First-principles data

monoclinic Li2Fe(SO4)2; r2SCAN+U; principal component of the electric field gradient at the lithium site: -0.06 ×10²¹ V/m²; EFG asymmetry (Li): 0.39; magnitude of the Li quadrupole coupling constant: 0.058 MHz; frequency of the uppermost Li NQR line: 0.030 MHz; principal component of the electric field gradient at the iron site: 19.9 ×10²¹ V/m²; EFG asymmetry (Fe): 0.03
CrP5O15 in Pc, monoclinic; r2SCAN+U+rVV10; principal component of the electric field gradient at the chromium site: 2.08 ×10²¹ V/m²; EFG asymmetry (Cr): 0.77; magnitude of the Cr quadrupole coupling constant: 7.56 MHz; frequency of the uppermost Cr NQR line: 4.14 MHz
BaCu2Si2 in I4/mmm, tetragonal; r²SCAN; principal component of the electric field gradient at the barium site: 2.44 ×10²¹ V/m²; EFG asymmetry (Ba): 0.00; magnitude of the Ba quadrupole coupling constant: 13.9 MHz; frequency of the uppermost Ba NQR line: 6.95 MHz; principal component of the electric field gradient at the copper site: 0.20 ×10²¹ V/m²; EFG asymmetry (Cu): 0.00
GeS in Pmma, orthorhombic; r2SCAN+rVV10; principal component of the electric field gradient at the germanium site: 4.65 ×10²¹ V/m²; magnitude of the Ge quadrupole coupling constant: 22.1 MHz; frequency of the uppermost Ge NQR line: 3.64 MHz; principal component of the electric field gradient at the sulfur site: -18.4 ×10²¹ V/m²; EFG asymmetry (S): 0.40
NaAgPuSe3 in Cmcm, orthorhombic; r2SCAN+rVV10; principal component of the electric field gradient at the sodium site: 0.22 ×10²¹ V/m²; EFG asymmetry (Na): 0.90; magnitude of the Na quadrupole coupling constant: 0.563 MHz; frequency of the uppermost Na NQR line: 0.317 MHz; principal component of the electric field gradient at the silver site: -3.39 ×10²¹ V/m²; EFG asymmetry (Ag): 0.46
Ti6RhBi2 in P-62m, hexagonal; r²SCAN; principal component of the electric field gradient at the rhodium site: 16.7 ×10²¹ V/m²; EFG asymmetry (Rh): 0.09; principal component of the electric field gradient at the bismuth site: 13.4 ×10²¹ V/m²; EFG asymmetry (Bi): 0.25; magnitude of the Bi quadrupole coupling constant: 137 MHz; frequency of the uppermost Bi NQR line: 22.7 MHz
Sc2AuAs in Cmcm, orthorhombic; r²SCAN; principal component of the electric field gradient at the arsenic site: -1.98 ×10²¹ V/m²; EFG asymmetry (As): 0.18; magnitude of the As quadrupole coupling constant: 14.9 MHz; frequency of the uppermost As NQR line: 7.47 MHz
Rb2NiAuBr6 in I4/mmm, tetragonal; r2SCAN+U+rVV10; principal component of the electric field gradient at the rubidium site: 0.53 ×10²¹ V/m²; EFG asymmetry (Rb): 0.00; magnitude of the Rb quadrupole coupling constant: 1.70 MHz; frequency of the uppermost Rb NQR line: 0.852 MHz; principal component of the electric field gradient at the nickel site: -9.32 ×10²¹ V/m²; EFG asymmetry (Ni): 0.00